Simulation summary

GeSi4C5 [P21, monoclinic]
functional: r2SCAN meta-GGA
density: 3.83 g/cm³
energy above competing phases: 82 meV/atom
cohesive energy: 6.22 eV/atom

Bi2CuSbS5 [Cmc21, orthorhombic]
functional: r2SCAN meta-GGA
shear modulus: 17.4 GPa
Young's modulus: 44.5 GPa
Poisson ratio: 0.28
density: 5.98 g/cm³
hydrostatic bulk modulus: 29.9 GPa
universal anisotropy index: 1.2

GdLuCu2Ge2 [P3m1, trigonal]
functional: r2SCAN meta-GGA
volume: 19 Å³ per atom

HfZr8 [I4/mmm]
functional: r2SCAN meta-GGA
calculated band gap: 0.0 eV

Rb2TeBrCl5 [Cm]
functional: r²SCAN+D3(BJ)-ATM
mean electronic relative permittivity: 3.240
long-wavelength refractive index (mean over directions): 1.800

LuFeC2 [Amm2, orthorhombic]
functional: r2SCAN meta-GGA
volume: 12 Å³ per atom

Na2S [Pnma]
functional: rev-vdW-DF2
density: 2.03 g/cm³
energy above competing phases: 32 meV/atom
experiment: Na2S (cubic, Fm-3m): density 1.856 g/cm³ (287 K)

Co2ZnC [R3m, rhombohedral]
functional: r2SCAN meta-GGA
resistivity times mean free path along worst axis: 32.1 ×10⁻¹⁶ Ω m²

Ti5PdPt4 [P4/mmm, tetragonal]
functional: r2SCAN meta-GGA
log moment slope with log volume: 0.79
hydrostatic bulk modulus: 199 GPa

HoRh (100) (Pm-3m)/VN (100) (Fm-3m) interface
functional: r²SCAN+rVV10
work of separation: 2.74 J/m²
shortest distance across: 2.37 Å
contact potential: 0.27 eV

AgPbCl3 [Pm, monoclinic]
functional: DFT (PBEsol)
volume: 32 Å³ per atom

TaVGe [P4/nmm, tetragonal]
functional: r2SCAN meta-GGA
states at the Fermi level: 0.46 per eV per atom

Ba5Bi4 [Cmce, orthorhombic], non-spin-polarized
functional: r²SCAN+rVV10
volume: 43 Å³ per atom

SrFeF5 [P21/c, monoclinic]
functional: HSE06 hybrid DFT
sizes of the largest moments within atomic spheres (Fe): 4.06 μB
sizes of the largest moments within atomic spheres (F): 0.12 μB

Pd8AgAu2 (010) [C2/m, monoclinic]
functional: r2SCAN meta-GGA
surface energy: 1.6 J/m²

InRuO4 [P2/c, monoclinic]
functional: r2SCAN meta-GGA
calculated band gap: 0.9 eV